Simulation summary

Compound & Space group & Functional & Remark & Magnetic moment [μB/formula unit] \\
\hline
ThTaC$_{2}$ & Pnma & DFT-r2SCAN & - & 0.00 \\
Ti$_{3}$Au$_{4}$In & P4/mmm & DFT-r2SCAN & - & 3.49 \\
Ag$_{10}$In$_{6}$P$_{7}$ & P$\bar{4}$m2 & DFT-r2SCAN & - & 0.00 \\
La2CoO4 & P42/ncm & DFT-r2SCAN & - & 0.00 \\
Hf3CuH4 & P4/mmm & DFT-r2SCAN & - & 0.00 \\
Hf2ZrFe9 & R-3m & DFT-r2SCAN & - & 18.04 \\
Co$_{3}$Al$_{3}$Cr$_{2}$O$_{12}$ & P2$_{1}$ & r²SCAN+U & the magnetic order is undecided & 0.00 \\
Cu$_{5}$GaO$_{4}$ & P4/mmm & DFT-r2SCAN & - & 0.00 \\
AlWO$_{4}$ & C2/m & DFT-r2SCAN & - & 0.00 \\
Fe$_{2}$CrO$_{4}$ & Imma & r²SCAN+U & - & 1.00 \\
AgMgGaSe$_{3}$ & Cc & r²SCAN+rVV10 & - & 0.00 \\
TmVO$_{4}$ & I4$_{1}$/a & DFT-PBEsol & other calculations of this phase find no net moment & 2.00 \\